- BaAu3GaS4 (P212121): PET-MAD, harmonic, at constant volume, on a structure that the potential relaxed and DFT didn't harmonic heat capacity at 298 K by a learned potential 207.0 J/(mol K)
- a-Al0.51Hf0.49Ox: r²SCAN+rVV10 (remark: a learned potential made the glass) S_vib(300 K) 2.02 k_B per atom, ZPE 78.8 meV per atom
- MnGaAl2 (I4/mmm), (100) surface plane, slab thickness = 3.7 Å: PBEsol+DMFT coefficient of the T-linear term in the electronic heat capacity 31.344 mJ/(mol K²)
- Ba6RhAu (C2/m): r²SCAN+rVV10 hull distance 4 meV per atom, cohesive energy 3.18 eV/atom, N(EF) 0.71 per eV per atom, γ_band 13.36 mJ/(mol K²), theoretical density 4.71 g/cm3, formation enthalpy with spin-orbit coupling -0.302 eV/atom
- CuHg3AlO5 (P21): PET-OMat, harmonic, at constant volume, on a structure that the potential relaxed and DFT didn't harmonic heat capacity at 298 K by a learned potential 201 J/(mol K)
- LaRh2Cu4 (I4/mmm): PBEsol+DMFT coefficient of the T-linear term in the electronic heat capacity 19.236 mJ/(mol K²)
- MgHfZrZn (P4mm): r²SCAN hull distance 66 meV per atom, cohesive energy 3.91 eV/atom, N(EF) 0.78 per eV per atom, γ_band 7.36 mJ/(mol K²), theoretical density 7.39 g/cm3, formation enthalpy with spin-orbit coupling -0.098 eV/atom
- CoNi9Al2 (P-1): r²SCAN hull distance 78 meV per atom, cohesive energy 4.69 eV/atom, N(EF) 0.90 per eV per atom, γ_band 25.6 mJ/(mol K²), theoretical density 8.15 g/cm3
- Ni2(SO4)3 (C2/c): r²SCAN+U hull distance 127 meV per atom, N(EF) 0.27 per eV per atom, γ_band 11.1 mJ/(mol K²), theoretical density 3.35 g/cm3
- VFeCoGa (F-43m), +0.8% uniaxial strain parallel to [001]: PBEsol+DMFT coefficient of the T-linear term in the electronic heat capacity 25.956 mJ/(mol K²)
- HfMo (Imma): r²SCAN hull distance 47 meV per atom, cohesive energy 6.07 eV/atom, N(EF) 0.83 per eV per atom, γ_band 3.94 mJ/(mol K²), theoretical density 12.37 g/cm3, formation enthalpy with spin-orbit coupling -0.083 eV/atom
- ordered AgIn0.5Al0.5O2 (P-3m1): r²SCAN lattice vibrational entropy at 50 K 9.6 J/(mol K), lattice vibrational entropy at 100 K 28.0 J/(mol K), lattice vibrational entropy at 200 K 62.0 J/(mol K), lattice vibrational entropy at 298 K 90.8 J/(mol K), lattice vibrational entropy at 600 K 152.0 J/(mol K), lattice vibrational entropy at 1000 K 200.8 J/(mol K)